r2SCAN run on FeRuP (P4/nmm) finished: volume-normalized absorption cross section of a small nanosphere in water (400–700 nm) = 12 μm²/μm³, volume-normalized absorption cross section of a small nanosphere in water (700–1350 nm) = 3.2 μm²/μm³
r2SCAN+rVV10 run on AlNiTe (R3m) finished: reflectivity (450 nm) = 40 %, reflectivity (550 nm) = 39 %, reflectivity (633 nm) = 45 %, reflectivity (650 nm) = 46 %
r2SCAN run on Ba5Ta4O15 (P-3m1) finished: elastic stiffness C11 = 252 GPa, elastic stiffness C12 = 83.6 GPa, elastic stiffness C13 = 73.0 GPa, elastic stiffness C33 = 194 GPa, elastic stiffness C44 = 55.0 GPa, elastic stiffness C14 = 16.3 GPa
PET-OMat-S (machine-learned potential) run on Mg3Y6Al2In (Immm) finished: ΔE_f = -0.3 eV atom⁻¹
r2SCAN+rVV10 run on indium zinc oxide glass (In0.54Zn0.46O1.27) (remark: a learned potential made the glass) finished: glass-limit thermal conductivity at 300 K from Cahill's formula = 0.88 W/mK, Cahill-Pohl minimum thermal conductivity at high temperature = 0.98 W/mK, longitudinal wave velocity = 4.85 km s⁻¹, transverse speed of sound = 2.40 km s⁻¹
Eliashberg theory (on r2SCAN's linear response, with PBEsol's spin-orbit correction) run on Hf3Te2 (I4/mmm) finished: electronic heat capacity coefficient calculated with r2SCAN, after any correction for spin-orbit interaction = 5.87 mJ/(mol K²), anisotropic Eliashberg T_c (r2SCAN, with any spin-orbit correction) = 0.4 K, electron-phonon coupling strength = 0.38, isotropic Migdal–Eliashberg critical temperature = 0.0 K, product λ⟨ω²⟩ of EPC constant and mean square phonon frequency in r2SCAN, with any SOC correction = 43 meV², Allen-Dynes logarithmic average frequency ω_ln (r2SCAN, any SOC correction included) = 8.6 meV
r2SCAN run on NiBa3O4 (R3c) finished: shear elastic modulus = 35 GPa, elastic modulus = 92 GPa
r2SCAN run on ZrHfO4 (Pc), strontium incorporated on the hafnium sublattice next to magnesium incorporated on the hafnium sublattice (Sr_Hf–Mg_Hf), compositionally ordered alloy (remark: the host may rearrange around Mg_Hf–Sr_Hf(-2)) finished: E(0/-2) - E_VBM = 0.32 eV, E(-2/-4) - E_VBM = 1.17 eV
r2SCAN+U run on Ca2CoNpO6 (P21/c) finished: magnitude of the spin contribution to the cobalt magnetic moment in the presence of SOC = 2.58 μB, magnitude of the spin contribution to the neptunium magnetic moment in the presence of SOC = 1.04 μB, net spin magnetic moment including spin–orbit interaction = 3.95 μB per formula unit
r2SCAN+rVV10 with HSE06 band edges run on epsilon-InSe (P-6m2), Se vacancy, site 2i at 2/3 1/3 0.16, in the growth that favours it most finished: energy of formation for net charge +2 with the electron chemical potential at the VBM = 1.80 eV, energy of formation for net charge +1 with the electron chemical potential at the VBM = 1.63 eV, energy of formation for net charge 0 with the electron chemical potential at the VBM = 1.29 eV, energy of formation for net charge -1 with the electron chemical potential at the VBM = 2.31 eV, energy of formation for net charge -2 with the electron chemical potential at the VBM = 3.70 eV
r2SCAN run on CuZr3 (Cmcm) finished: partial DOS of Zr 4d states at E_F per eV and Zr atom = 1.15, partial DOS of Cu 3d states at E_F per eV and Cu atom = 0.12
HSE06 run on NiTa (P4/nmm), biaxially strained by -0.75% in the (001) plane finished: atomic volume = 14 Å³ per atom
r2SCAN run on Zn8Au3La3 (Immm) finished: width of the energy range where the principal components of Re ε differ in sign = 0.00 eV, interband ε_2 averaged over 800–2500 nm = 51
r2SCAN run on Pt2MgCaP2 (Pmc21) finished: volume-normalized absorption cross section of a small nanosphere in water (400–700 nm) = 9.4 μm²/μm³, volume-normalized absorption cross section of a small nanosphere in water (700–1350 nm) = 2.7 μm²/μm³
PBEsol run on TaSrNO2 (P4mm) finished: elastic modulus C13 = 107.6 GPa, elastic modulus C33 = 151.8 GPa, elastic modulus C44 = 91.37 GPa, VRH Poisson's ratio = 0.258, polycrystalline longitudinal sound velocity = 5.898 km s⁻¹, polycrystalline transverse sound velocity = 3.370 km s⁻¹
r2SCAN run on Nb4NiRh4 (I4/mmm) finished: minimum niobium–nickel bond distance d_min = 2.67 Å, minimum niobium–rhodium bond distance d_min = 2.67 Å